Simulation summary

* tetragonal Zr2Cu [I4/mcm, tetragonal]: r2SCAN absorptive part of the interband relative permittivity at 0.5 eV 103, absorptive part of the interband relative permittivity at 0.75 eV 69, absorptive part of the interband relative permittivity at 1 eV 51, absorptive part of the interband relative permittivity at 1.25 eV 48, absorptive part of the interband relative permittivity at 1.5 eV 29, absorptive part of the interband relative permittivity at 2 eV 19
* tetragonal Ca3BeON2 [P4/mmm, tetragonal]: r2SCAN E_above_hull 10 meV per atom, atomisation energy per atom 4.94 eV per atom, density 2.89 g/cm³
* monoclinic InGaAl2O6 [C2/c, monoclinic], absolute temperature 300 K: r2SCAN phononic part of the thermal conductivity for heat flow along the crystallographic a axis 5.8 W m⁻¹ K⁻¹, phonon thermal conductivity along b 5.1 W m⁻¹ K⁻¹, κL along c 7.5 W m⁻¹ K⁻¹
* ZrP2S7 [Fddd]: r2SCAN+rVV10 E_form -0.74 eV per atom
* trigonal Au2SbTe2 [P-3m1, trigonal]: r2SCAN+rVV10 (remark: metallic, and in good metals electrons carry most of the heat) B/G 5.05, vl 2.15 km/s, transverse sound velocity 0.85 km/s, Debye sound velocity vD 0.97 km/s, Debye temperature θD 98 K, minimum phonon thermal conductivity 0.25 W m⁻¹ K⁻¹
* tetragonal La4ZnIn3 [P4/mmm, tetragonal], (100) slab, top layer a half layer of La, then ZnIn3: r2SCAN specific surface energy 1.16 J/m^2
* rhombohedral Ti4Cu3Ga [R-3m, rhombohedral]: r2SCAN cell volume per atom 14.7 Å^3/atom
* orthorhombic Ca8In2Si [Immm, orthorhombic]: r2SCAN main component Vzz of the EFG tensor at In -8.01 ×10²¹ V/m², abs(CQ) for In 149 MHz, highest-frequency In NQR line 24.9 MHz
* Al2Sn(BO3)2F2 [I41/amd]: r2SCAN rms vibrational amplitude of aluminum along a single axis at T = 0 K 0.043 angstrom, rms vibrational amplitude of tin along a single axis at T = 0 K 0.038 angstrom, rms vibrational amplitude of boron along a single axis at T = 0 K 0.051 angstrom, rms vibrational amplitude of oxygen along a single axis at T = 0 K 0.055 angstrom, rms vibrational amplitude of fluorine along a single axis at T = 0 K 0.057 angstrom
* monoclinic HfO2, F at the O position paired with Mg at the Hf position: HSE06 (remark: the host may rearrange around F_O–Mg_Hf(+1)) magnetic moment (q = +1) 0 Bohr magnetons
* Mo3Al2C [P4132]: r2SCAN lowest energy change on exchanging the positions of two dissimilar atoms 0.67 eV
* perovskite LaTmO3, Ce at the La position, under the most favorable growth conditions for the defect: r2SCAN with HSE06 band edges charge-state +1 formation energy (EF at the VB maximum) -2.71 eV, charge-state 0 formation energy (EF at the VB maximum) 0.17 eV, charge-state -1 formation energy (EF at the VB maximum) 5.84 eV
* tetragonal Ti3Ta2NbRu6 [I4mm, tetragonal], neutral Ru vacancy (site 1 of 3), pure-element reservoirs, 24-atom supercell: optPBE-vdW (remark: doubtful: it includes the strain energy of another functional's geometry) formation enthalpy 1.49 eV
* monoclinic Cu3AsSe3S [Cm, monoclinic]: r2SCAN elastic shear modulus 28.3 GPa, modulus of elasticity in tension 75.0 GPa, Poisson's ratio 0.32, density 5.40 g/cm³, modulus of hydrostatic compression 71.1 GPa, universal anisotropy index (5G_V/GR + KV/KR − 6) 0.76
* rhombohedral Ti2SiN [R3m, rhombohedral]: r2SCAN cell volume per atom 12.2 Å^3/atom
* monoclinic Sr2Pd2Pt [C2/c, monoclinic]: r2SCAN abs(CQ) for Pd 190 MHz, highest-frequency Pd NQR line 55.0 MHz